DFT results

- MgCd3Se4 (P-43m), Cd on Mg's site, in the growth that favours it most: r²SCAN+rVV10 with HSE06 band edges defect formation enthalpy with the Fermi energy at midgap -0.03 eV
- monoclinic K2Pu2O7 (#15): HSE06 computed minimum direct energy gap 2.08 eV